DFT results

ordered Zr0.25Ti0.75N in Cmmm by r²SCAN, quasi-harmonic to first order, at constant pressure, with the electrons' part, if any -> r2SCAN-calculated heat capacity Cp at 300 K 39.0 J/(mol K)
Ga3IrEu2 in P63/mmc by r²SCAN, quasi-harmonic to first order, at constant pressure, with the electrons' part, if any -> r2SCAN-calculated heat capacity Cp at 300 K 151.8 J/(mol K)